Calculated properties

| crystal | space group | case | method | remark | result |
|---|---|---|---|---|---|
| tantalum chromium aluminum carbide Ta3CrAl2C | Fd-3m | - | r²SCAN | - | Drude plasma frequency 2.25 eV; v_F,rms 3.04 ×10⁵ m/s; figure of merit ρ_0λ 32.0 ×10⁻¹⁶ Ω m²; transport spin polarization -18 % |
| 3R-AgInO2 | - | -2% (11-20) biaxial strain | r²SCAN | - | hole effective mass (harmonic mean over directions) 0.844 m_e; strain energy E_s 10.40 meV atom⁻¹; direction-averaged in-plane stress σ_ip (positive for tension) -5.538 GPa |
| HgPo | Fm-3m | - | r²SCAN+rVV10 | - | bulk modulus K 54 GPa |
| zirconium titanium tin sulfide ZrTiSnS6 | R3 | +2% biaxial strain parallel to (0001), zero out-of-plane strain | HSE06+D3 | - | mean nearest-neighbour distance 2.479 Å; smallest first-neighbour distance of titanium 2.452 Å; longest Ti bond length in the first coordination shell 2.453 Å |
| Pd-Au-Zn compound Pd9Au2Zn | P4/mmm | - | r²SCAN | - | elastic tensor component C11 206 GPa; elastic tensor component C12 163 GPa; elastic tensor component C13 158 GPa; elastic tensor component C33 209 GPa; elastic tensor component C44 64.9 GPa; elastic tensor component C66 67.6 GPa |
| Mn-Ni-Al compound MnNiAl2 | P4/mmm | - | r²SCAN | - | mean Bader basin volume V_Bader of Mn 16.3 Å3; mean Bader basin volume V_Bader of Ni 18.0 Å3; mean Bader basin volume V_Bader of Al 8.2 Å3 |
| barium indium antimonide Ba3In2Sb4 | Pnnm | hydrogen in an interstitial position (H_i) | r²SCAN+rVV10, against HSE06's band edges | - | deepest defect level measured from the nearest band edge 0.11 eV; donor ionization energy 0.11 eV; acceptor transition level relative to the valence band maximum 0.36 eV; formation energy of interstitial H⁺ with the Fermi level at the valence band maximum 0.96 eV |
| Ca(N3)2 | Fddd | - | r²SCAN | - | static ε_r 7.1 |
| alpha-Al2O3 | R-3c | La on Al's site next to a vacancy of O | PBE0 | - | E(2+/1+) - E_VBM 4.59 eV; E(1+/0) - E_VBM 5.07 eV; E(0/1−) - E_VBM 7.37 eV; E(1−/2−) - E_VBM 8.33 eV |
| Mn-Ni compound Mn3Ni | P-4m2 | - | r²SCAN | the magnetic order is undecided | total magnetic moment per atom 0.00 μB per atom |
| Ba-Y-Zn compound BaY2Zn3 | P4/mmm | - | r²SCAN | - | V/N 25.6 Å³/atom |
| cerium scandium tungsten oxide CeSc2WO8 | Cmmm | - | r²SCAN | - | mean Bader basin volume V_Bader of Ce 15.7 Å3; mean Bader basin volume V_Bader of Sc 8.6 Å3; mean Bader basin volume V_Bader of W 8.6 Å3; mean Bader basin volume V_Bader of O 13.8 Å3 |